Computed values

Crystal, Symmetry, System, Method, Calculated band gap [eV]
BaYSb, P4/nmm, on the lattice of BaCaSb, WC, 0.00